Computed values

crystal	space group	case	functional	remark	result
Cl9In2Ta3	C2/m	Ta vacancy, on the 8j site with fractional coordinates 0.13, 0.4, 0.14	r2SCAN+rVV10 with HSE06 band edges	further charges may be stable	unpaired-spin count for q = 0 3; unpaired-spin count for q = -2 3
GaLaO4Sr	I4mm	Sr vacancy	r2SCAN with HSE06 band edges	further charges may be stable	unpaired-spin count for q = +1 1; unpaired-spin count for q = -1 1; unpaired-spin count for q = -2 0.00
hexagonal La2O3	P-3m1	O vacancy, site 2d at 1/3 2/3 0.65	r2SCAN with HSE06 band edges	further charges may be stable	unpaired-spin count for q = +2 0.00; unpaired-spin count for q = +1 1; unpaired-spin count for q = 0 0.00
CuNb3O8	P21/c	Nb vacancy, site 4e at 0.25 0.75 0.42	r2SCAN with HSE06 band edges	further charges may be stable	unpaired-spin count for q = -3 0.00; unpaired-spin count for q = -4 1; unpaired-spin count for q = -5 0.00
BaBr6Th	Pmma	Ba-on-Th antisite defect	r2SCAN+rVV10 with HSE06 band edges	further charges may be stable	unpaired-spin count for q = -1 1; unpaired-spin count for q = -2 0.00
AsCd2P3Sn2	C2	P vacancy, on the 4c site with fractional coordinates (0.25, 0.26, 0.74)	r2SCAN+rVV10 with HSE06 band edges	further charges may be stable	unpaired-spin count for q = +1 0.00; unpaired-spin count for q = 0 1; unpaired-spin count for q = -1 0.00
BaSi7N10	Pc	interstitial N	r2SCAN with HSE06 band edges	-	unpaired-spin count for q = +2 1; unpaired-spin count for q = +1 2; unpaired-spin count for q = 0 1; unpaired-spin count for q = -1 0.00; unpaired-spin count for q = -3 0.00
AlCu2InTe4	I-42m	substitutional Sn impurity at the In site	r2SCAN+rVV10 with HSE06 band edges	-	unpaired-spin count for q = +1 0.00; unpaired-spin count for q = 0 1; unpaired-spin count for q = -1 0.00
Sr3Al3Ge2SbO14	P321	Si on Sb's site	r2SCAN with HSE06 band edges	further charges may be stable	unpaired-spin count for q = 0 1; unpaired-spin count for q = -1 0.00
O8PbSe2U	Pmc21	interstitial H	r2SCAN with HSE06 band edges	-	unpaired-spin count for q = +1 0.00; unpaired-spin count for q = 0 1
pyrite-type MgTe2	Pa-3	substitutional O impurity at the Te site	r2SCAN+rVV10 with HSE06 band edges	-	unpaired-spin count for q = 0 0.00; unpaired-spin count for q = -1 1; unpaired-spin count for q = -2 0.00
As4Cu6S12Zn3	R3	substitutional Se impurity at the As site, Wyckoff site 9b, x = 0.16, y = 0.12, z = 1.0	r2SCAN with HSE06 band edges	further charges may be stable	unpaired-spin count for q = +1 0.00; unpaired-spin count for q = 0 1; unpaired-spin count for q = -1 0.00; unpaired-spin count for q = -3 0.00
C8H14ClGaN6S2	P-1	Cl vacancy	r2SCAN+rVV10 with HSE06 band edges	-	unpaired-spin count for q = +1 0.00; unpaired-spin count for q = 0 1
Ag2GeSe4Zn	I-4	Se vacancy	r2SCAN with HSE06 band edges	further charges may be stable	unpaired-spin count for q = +2 0.00; unpaired-spin count for q = +1 1; unpaired-spin count for q = 0 0.00
cubic perovskite O3SiSr	-	substitutional Co impurity at the Sr site	r2SCAN with HSE06 band edges	further charges may be stable	unpaired-spin count for q = 0 3; unpaired-spin count for q = -1 2
monoclinic BLi3N2	-	N self-interstitial	r2SCAN with HSE06 band edges	-	unpaired-spin count for q = 0 1; unpaired-spin count for q = -1 0.00; unpaired-spin count for q = -2 1; unpaired-spin count for q = -3 0.00